First-principles data

monoclinic Ga₃Rh₂Sc₂(010) slab (C2/m, #12), top layer Ga3Rh2Sc2, then Ga3Rh2Sc2 | r²SCAN | surface relaxation Δz of the outer Rh atoms (relative to the slab center, outward positive) -0.13 angstrom | surface relaxation Δz of the outer Ga atoms (relative to the slab center, outward positive) 0.08 angstrom | surface relaxation Δz of the outer Sc atoms (relative to the slab center, outward positive) -0.16 angstrom
chalcopyrite ZnGeAs₂ (I-42d, #122) | r²SCAN | formation energy per atom -0.23 eV/atom; vs expt.: formation enthalpy = -73.2 kJ/mol
BaSr3Pt2 (C2/m) | r2SCAN+rVV10 | barium 5p occupation number per atom 6.0 | centre of gravity of the occupied Ba 5p states with respect to the Fermi energy -13.96 eV | platinum 5d occupation number per atom 9.6 | centre of gravity of the occupied Pt 5d states with respect to the Fermi energy -2.86 eV
monoclinic BiNiZr₃ (P2₁/m, #11) | r²SCAN | unscreened intraband plasma energy 2.31 eV | unscreened plasma energy (minimum over polarisation directions) 1.77 eV | energy of the lowest-lying plasmon 16.02 eV | solar absorptance of an opaque sample 46 % | daylight transmission at 10 nm thickness 27 % | width of the hyperbolic region 0.00 eV
tetragonal Ti₂Zr₂Y (P4/mbm, #127) | r²SCAN | electric field gradient (EFG) Vzz at titanium nuclei 0.97 ×10²¹ V/m² | EFG asymmetry (Ti) 0.64 | unsigned quadrupole coupling constant (QCC) of Ti 5.79 MHz | Ti NQR frequency ν_NQR (highest line) 1.19 MHz
monoclinic OsHg₂Cl₈ (C2/m, #12) | r2SCAN+rVV10 | E_hull 50 meV atom⁻¹ | cohesive energy (E_coh) 2.59 eV/atom | ρ_calc 4.91 g/cm^3 | formation energy with SOC -0.714 eV/atom
tetragonal BaP₂F₁₂ (P-4m2, #115) | HSE | calculated band gap of the monolayer 10.25 eV
orthorhombic Ni₄Fe (Immm, #71), (100) biaxial strain, ε = -1.5% | HSE | volume 11.1 Å³ per atom